Formula, System, Functional, Remark, Result
non-crystalline Sc40O60 (at.%), nitrogen interstitial defect, HSE06, this method failed its lab check; a learned potential made the glass, "standard deviation of the thermodynamic transition level ε(+1/0) with respect to the VBM, over sites 0.49 eV; standard deviation of the thermodynamic transition level ε(0/-1) with respect to the VBM, over sites 0.26 eV; standard deviation of the thermodynamic transition level ε(-1/-2) with respect to the VBM, over sites 0.35 eV; standard deviation of the thermodynamic transition level ε(-2/-3) with respect to the VBM, over sites 0.33 eV; standard deviation of the thermodynamic transition level ε(+1/-1) with respect to the VBM, over sites 0.35 eV; standard deviation of the thermodynamic transition level ε(-1/-3) with respect to the VBM, over sites 0.21 eV"
non-crystalline Hf33.33O66.67 (at.%), hafnium-site sulfur, HSE06, this method failed its lab check; a learned potential made the glass, "standard deviation of the thermodynamic transition level ε(+2/+1) with respect to the VBM, over sites 0.21 eV; standard deviation of the thermodynamic transition level ε(+1/0) with respect to the VBM, over sites 0.34 eV; standard deviation of the thermodynamic transition level ε(0/-1) with respect to the VBM, over sites 0.36 eV; standard deviation of the thermodynamic transition level ε(+2/0) with respect to the VBM, over sites 0.11 eV"
melt-quenched amorphous InGaZnO4, C substituting for Ga (C_Ga), HSE06, this method failed its lab check; a learned potential made the glass; often metastable, "standard deviation of the thermodynamic transition level ε(+1/-1) with respect to the VBM, over sites 0.20 eV"
non-crystalline Te33.33O66.67 (at.%), tellurium-site titanium, HSE06, this method failed its lab check; a learned potential made the glass; the carrier often lies away from the defect, "standard deviation of the thermodynamic transition level ε(+1/0) with respect to the VBM, over sites 0.17 eV; standard deviation of the thermodynamic transition level ε(0/-2) with respect to the VBM, over sites 0.20 eV"